Computed values

| compound | space group | system | method | result |
|---|---|---|---|---|
| trigonal magnesium zinc telluride (MgZn<sub>5</sub>Te<sub>6</sub>) | P3m1, no. 156 | -0.8% equibiaxial strain in (10-10) | r2SCAN | lattice constant c 21.30 Å; density ρ 5.308 g/cc; mean NN distance 2.645 Å; d<sub>min</sub>(Zn–first shell) 2.631 Å; first-shell Zn bond distance (max.) 2.663 Å; lattice strain perpendicular to the (10-10) planes 0.624 % |
| tetragonal Mn<sub>6</sub>FeCo intermetallic | P4/mmm, no. 123 | - | r2SCAN | largest atomic magnetic moment 3.58 μB; spontaneous magnetization 1.01 T; magnitude of the spin polarization at the Fermi level 31 %; energy by which FM order is favored over the best competing order -183 meV per magnetic atom |
| LuNiSn | Pnma | - | r2SCAN | shear modulus μ 47 GPa; Young's modulus 122 GPa |
| rhombohedral Cl6 Ir1 Li2 | R-3 | sheet, 2 layers | rMS-RPBEl | magnetization M 0.11 μB per atom |
| hexagonal Mg<sub>3</sub>Ag<sub>3</sub>Zn<sub>2</sub>Ga intermetallic | P-62m, no. 189 | - | r2SCAN | mean Mg Bader volume 6.3 Å^3; mean Ag Bader volume 23.7 Å^3; mean Zn Bader volume 18.5 Å^3; mean Ga Bader volume 26.8 Å^3 |
| tetragonal Mg<sub>4</sub>Ag<sub>4</sub>Zn<sub>3</sub> intermetallic | I4/mmm, no. 139 | - | r2SCAN | real permittivity ε′ at 633 nm -17; imaginary part of the dielectric function at 633 nm 21 |
| rhombohedral yttrium scandium telluride (YScTe<sub>2</sub>) | R-3m, no. 166 | - | r2SCAN+rVV10 | yttrium electric field gradient (V<sub>zz</sub>) -0.02 ×10²¹ V/m²; scandium electric field gradient (V<sub>zz</sub>) -0.03 ×10²¹ V/m²; tellurium electric field gradient (V<sub>zz</sub>) 0.13 ×10²¹ V/m²; EFG asymmetry parameter η at the Te site 0.00 |
| AgAuS4 | P2/c | - | r2SCAN | c<sub>V</sub>(298 K) 0.312 J/g·K |